Computed values

formula & space group & method & result \\
\hline
Ca2Pt2In & C2/c & r2SCAN & elastic constant (C46) 1.2 GPa \\
magnesium titanate (0001)/lead(111) interface & - & r²SCAN+rVV10 & spacing 2.42 Å \\